Calculations on AlCr3C2 (space group P6_3/mmc, No. 194) (double counting: fixed, bands: r2scan, kelvin: 600) with r2SCAN+DMFT at 600 K with a fixed double counting yield a relative DMFT spectral weight of the magnetic ions at the poorer gap edge (taken as 0 for no gap or a gap set by a wide band) of 0.00 %.
Calculations on ReRuO4 (space group P2_1, No. 4) (double counting: following, bands: r2scan, kelvin: 600) with r2SCAN+DMFT at 600 K yield a relative DMFT spectral weight of the magnetic ions at the poorer gap edge (taken as 0 for no gap or a gap set by a wide band) of 0.00 %.